First-principles data

Calculations on a Ge(110)/CuGaSe$_{2}$(110) heterostructure with r²SCAN+rVV10 yield an E$_{v}$(Ge) - E$_{v}$(CuGaSe$_{2}$) of 0.52 eV. In experiments on the interface of Ge with CuGaSe2, the valence band offset is 0.62 eV (in size, amorphous Ge on fractured CuGaSe2, staggered gaps, photoemission). With r²SCAN+rVV10 with HSE06 band edges, we obtain for Fd-3m Ge(110) on Cm ScAl3N4(010) [wurtzite (11-20)] an E$_{v}$(Ge) - E$_{v}$(ScAl$_{3}$N$_{4}$) of 2.94 eV and an E$_{c}$(Ge) - E$_{c}$(ScAl$_{3}$N$_{4}$) of -1.43 eV.